DFT results

r2SCAN+rVV10 predicts that a neutral missing antimony atom in monoclinic SbPS3 (#14) (Sb-rich) has a formation enthalpy of 1.60 eV. PET-OMAD-S (machine-learned potential) gives orthorhombic Be4SeS3 (#38) a volume per atom of 15.5 Å3/atom. DFT (r2SCAN) gives orthorhombic In3Zr5 (#69) a ρλ product along the least favorable axis of 36.6 ×10⁻¹⁶ Ω m². DFT (r2SCAN) predicts that Ta2O5 (I4/mmm) has a formation energy of -3.05 eV per atom. When Ta2O5 (phase not stated) is measured, the formation enthalpy is -489 kcal/mol (298 K). hybrid DFT (HSE06) predicts that monoclinic PaErSr2S6 (#14) (remark: 4f levels left out) has a calculated bandgap of 3.20 eV. DFT (r2SCAN) gives orthorhombic BiSrLi (100) (#62) (4.0 Å film) (remark: doubtful: the cells may differ in a second way, such as a distortion that only some of them made, so their differences needn't come from the stated change) a calculated minimum direct band gap of 1.167 eV. DFT (PBEsol) predicts that orthorhombic GaB2Sb3 (#44) has a volume per atom of 21.0 Å3/atom. DFT (r2SCAN) gives rhombohedral MnMgN2 (#166) a shortest Mn–N distance of 2.01 Å and a shortest Mg–N distance of 2.16 Å.